Computed values

| crystal | symmetry | system | functional | remark | result | expt. |
|---|---|---|---|---|---|---|
| galena (PbS) | Fm-3m | - | B3LYP | of the electrons alone, at long wavelengths | optical index n 3.44; optical anisotropy Δn 0.000 | refractive index = 4.3 (galena, at 589 nm) |
| orthorhombic Sb₂S₃ | - | cell and ions relaxed in r2SCAN+rVV10 | r2SCAN with spin-orbit coupling | by independent particles and with the shift to HSE06's gap, at long wavelengths | optical index n 3.38; optical anisotropy Δn 0.568 | refractive index = 4.49 (stibnite, single crystal, at 589 nm, smaller of two measured principal indices), size of the birefringence = 0.22 (stibnite, single crystal, at 656 nm, difference of two measured principal indices) |
| zinc-blende AlP | F-43m | - | r2SCAN | - | optical index n 2.706 | refractive index = 3 (zincblende, 300 K) |
| Ca₄GdO(BO₃)₃ | No. 8 | - | revPBE | of the electrons alone, at long wavelengths | optical index n 1.79; optical anisotropy Δn 0.0360 | size of the birefringence = 0.033 (single crystal, at 1064 nm) |
| double perovskite Ba₂MgWO₆ | No. 225 | structure from r2SCAN relaxation | r2SCAN with independent particles and HSE06's gap, at 589 nm | - | optical index n 2.14; optical anisotropy Δn 0.000 | - |
| Sr₂Ti₃O₈ | No. 12 | - | r2SCAN, of the electrons alone, at long wavelengths | - | optical index n 2.086; optical anisotropy Δn 0.299 | - |
| YAlO₃ | No. 57 | - | r2SCANh, of the electrons alone, at long wavelengths | - | optical index n 1.942; optical anisotropy Δn 0.027 | YAlO3 (Pnma): refractive index = 1.95 (single crystal, at 370 nm, Ce-activated), size of the birefringence = 0.017 (single crystal, at 589 nm) |